{"compound": "SrCsSbSe4", "space_group": "P2_1/m", "method": "r²SCAN+rVV10", "Sr quadrupolar coupling constant CQ (absolute value) [MHz]": 23.5, "Sr NQR frequency ν_NQR (highest line) [MHz]": 3.63, "Vzz at the Sb nucleus [×10²¹ V/m²]": 1.30, "antimony electric field gradient (EFG) asymmetry parameter": 0.88, "Sb quadrupolar coupling constant CQ (absolute value) [MHz]": 17.0, "Sb NQR frequency ν_NQR (highest line) [MHz]": 4.59}
{"compound": "Al8CO4N4", "space_group": "P1", "method": "DFT-r2SCAN", "V/N [Å³/atom]": 11.1}